DFT results

Calculations on lanthanum platinum aluminum germanide (La2PtAl6Ge4) (space group No. 166) with DFT-r2SCAN yield a real permittivity ε′ at 633 nm of 6.1 and an absorptive part ε_2 of the complex permittivity for 633 nm light of 23. With DFT-r2SCAN, we obtain for MnRh2Ir (space group I4/mmm) a real permittivity ε′ at 633 nm of -10 and an absorptive part ε_2 of the complex permittivity for 633 nm light of 45. With DFT-r2SCAN, we obtain for CaSc2Ga6 intermetallic (space group No. 191) a real permittivity ε′ at 633 nm of 4.5 and an absorptive part ε_2 of the complex permittivity for 633 nm light of 26. With DFT-r2SCAN, we obtain for vanadium iron germanide (VFe6Ge) (space group No. 123) a real permittivity ε′ at 633 nm of 1.0 and an absorptive part ε_2 of the complex permittivity for 633 nm light of 26.